{"formula": "orthorhombic antiperovskite Ba₃SiO", "xc": "r²SCAN", "volume of the unit cell (20 atoms) [Å³]": 618.4}
{"formula": "CuInTe₂", "sg": "#31", "xc": "PET-MAD-S 1.6 (machine-learned potential)", "volume of the unit cell [Å³]": 242.9, "number of atoms in the cell": 8, "volume per atom [Å³]": 30.36}
{"formula": "CdHgZn₂Te₄", "sg": "#156", "xc": "Stillinger-Weber (force field)", "volume of the unit cell [Å³]": 247.6, "number of formula units Z": 1, "volume per atom [Å³]": 30.96}
{"formula": "Al₃Sb", "sg": "#139", "xc": "GGA-PBEsol", "volume of the unit cell (8 atoms) [Å³]": 154.8, "volume per atom [Å³]": 19.35}
{"formula": "C₆Br₆", "sg": "#14", "xc": "HSE06+D3(BJ)", "volume of the unit cell [Å³]": 500.2, "number of atoms in the cell": 24}
{"formula": "BaTi₂P₂", "sg": "#139", "xc": "r²SCAN", "volume of the unit cell (10 atoms) [Å³]": 221.9}
{"formula": "LuYAl2O6", "sg": "P21/m", "xc": "GGA-PBE", "volume of the unit cell [Å³]": 206.8, "number of atoms in the cell": 20, "volume per atom [Å³]": 10.34}
{"formula": "Lu₂PbCl₂", "sg": "#166", "xc": "BEEF-vdW", "volume of the unit cell (hexagonal axes) [Å³]": 447.5, "number of atoms in the cell": 15}
{"formula": "MnP-type NiSi", "sg": "#62", "xc": "GGA-PBEsol", "volume of the unit cell (Z = 4) [Å³]": 94.45}
{"formula": "Tl₃In₃SnBr₈", "sg": "#166", "xc": "r2SCAN+rVV10", "volume of the unit cell (hexagonal axes, 45 atoms) [Å³]": 1691}
{"formula": "Li2CuMoWO8", "sg": "P1", "xc": "r²SCAN", "volume of the unit cell (Z = 1) [Å³]": 138.5}
{"formula": "Ga₂O₃", "sg": "#148", "xc": "GGA-PBE", "volume of the unit cell (hexagonal axes, 30 atoms) [Å³]": 316.6}